First-principles data

We ran r2SCAN meta-GGA on orthorhombic lanthanum iridium boride LaIr2B2 (Fddd) and found that its unit cell volume is 613.2 Å³, its number of formula units Z is 8 and its volume per atom is 15.33 Å³.